DFT results

With DFT-r2SCAN, we obtain for ZrMnP in P2$_{1}$/m, No. 11 an energy above hull of 13 meV/atom, a cohesive energy of 5.19 eV/atom, a states at Fermi level of 0.46 per eV per atom, an unenhanced Sommerfeld coefficient of 3.24 mJ/(mol K²) and a density of 6.53 g/cm³.